DFT results

According to GGA-PBEsol, monoclinic BeTlCl3 in C2/m has a volume of the conventional unit cell (20 atoms) of 489.2 Å³ and a volume per atom of 24.46 Å³.
At the r²SCAN level, monoclinic Au3Sc3S3Te2Se in Cm shows a volume of the conventional unit cell of 572.4 Å³ and a number of formula units Z of 2.
At the GGA-PBEsol level, hexagonal Y3PdIn2Al3 in P-62m shows a volume of the conventional unit cell (9 atoms) of 192.1 Å³.
At the r²SCAN level, monoclinic Bi3CoRu3O13 in Cm shows a volume of the conventional unit cell of 512.4 Å³, a number of formula units Z of 2 and a volume per atom of 12.81 Å³.
At the r²SCAN level, Ta3W5N8 in C2/m shows a volume of the conventional unit cell (32 atoms) of 329.3 Å³.
According to r²SCAN, LaTaNi2Si2 in P63/mmc has a volume of the conventional unit cell (12 atoms) of 203.5 Å³.
At the GGA-PBEsol level, Al3BNP3 in P1 (remark: doubtful: it relaxed to a cell whose proportions differ from the given one's by over 8%) shows a volume of the conventional unit cell of 123.9 Å³ and a number of formula units Z of 1.
At the MACE-MPA-0 (machine-learned potential) level, galena (PbS) shows a volume of the conventional unit cell of 218.1 Å³, a number of atoms in the cell of 8 and a volume per atom of 27.26 Å³.
At the r²SCAN level, rhombohedral Sr2MgN6C6O6 in R-3 shows a volume of the conventional unit cell (hexagonal axes, Z = 3) of 668.4 Å³.
At the GGA-PBEsol level, trigonal In2AlP3 in P3m1 shows a volume of the conventional unit cell (6 atoms) of 141.9 Å³ and a volume per atom of 23.65 Å³.
According to PET-OMat-S (machine-learned potential), Ti4Pt3Cu in Pmmm has a volume of the conventional unit cell of 121.8 Å³ and a number of atoms in the cell of 8.
At the r²SCAN level, tetragonal Ta4ZnSi in I422 shows a volume of the conventional unit cell (12 atoms) of 194.9 Å³.
At the r²SCAN level, hexagonal CaY2Cu3Si3 in P-6m2 shows a volume of the conventional unit cell (Z = 1) of 172.7 Å³.
At the PET-MAD-S 1.6 (machine-learned potential) level, trigonal Sn2GePb in P3m1 shows a volume of the conventional unit cell (Z = 2) of 269.3 Å³.
At the GGA-PBEsol level, hexagonal Ru6PtNi in P-6m2 shows a volume of the conventional unit cell of 105.7 Å³ and a number of formula units Z of 1.
According to r2SCAN+rVV10, rhombohedral KF2H in R-3m has a volume of the conventional unit cell (hexagonal axes, Z = 3) of 199.4 Å³.
According to LDA, orthorhombic BAl2N3 in Cmc21 has a volume of the conventional unit cell (24 atoms) of 205.5 Å³.
At the r²SCAN level, Heusler Co2MnGa in Fm-3m shows a volume of the conventional unit cell (Z = 4) of 183.0 Å³.
At the BEEF-vdW level, LiKMoO4 in I-4 shows a volume of the conventional unit cell of 276.7 Å³, a number of formula units Z of 2 and a volume per atom of 19.77 Å³.
According to r2SCANh, monoclinic CrAs2O7 in P21 has a volume of the conventional unit cell of 268.4 Å³ and a number of atoms in the cell of 20.
At the GGA-PBEsol level, trigonal Hf3C2N in P-3m1 shows a volume of the conventional unit cell of 71.94 Å³ and a number of atoms in the cell of 6.
At the SevenNet-l3i5 (machine-learned potential) level, tetragonal Sr3Sc2Ag2O5Se2 in I4/mmm shows a volume of the conventional unit cell (Z = 2) of 490.0 Å³.
According to HSE06, monoclinic Rb2CsKAg4Te4 in C2/m has a volume of the conventional unit cell of 852.4 Å³ and a number of atoms in the cell of 24.
At the GGA-PBEsol level, tetragonal Zr8LiPdAg2 in I4/mmm shows a volume of the conventional unit cell (Z = 2) of 482.0 Å³ and a volume per atom of 20.08 Å³.
At the r²SCAN level, rhombohedral Ga4In3N7 in R3m shows a volume of the conventional unit cell (hexagonal axes) of 451.8 Å³ and a number of atoms in the cell of 42.
According to PBE+D3(BJ), rhombohedral PbSnBr6 in R3 has a volume of the conventional unit cell (hexagonal axes, Z = 3) of 816.7 Å³.
According to PET-OMat-S (machine-learned potential), tetragonal Li4Sr3PbN4 in I-42m has a volume of the conventional unit cell of 430.7 Å³ and a number of atoms in the cell of 24.
According to HSEsol, tetragonal Ti2MoAl in P42/mmc has a volume of the conventional unit cell (8 atoms) of 123.7 Å³.
According to PBE+U, Ba4VOs2O12 in R-3m has a volume of the conventional unit cell (hexagonal axes, Z = 3) of 794.6 Å³ and a volume per atom of 13.94 Å³.
At the r2SCAN+rVV10 level, monoclinic Ga3SbAs2 in C2 shows a volume of the conventional unit cell (36 atoms) of 876.6 Å³.
At the LDA level, SrZn2O3 in Immm shows a volume of the conventional unit cell (Z = 2) of 142.0 Å³.
At the r2SCAN+rVV10 level, monoclinic RbTl2ClF2 in P21/m shows a volume of the conventional unit cell (Z = 2) of 311.0 Å³.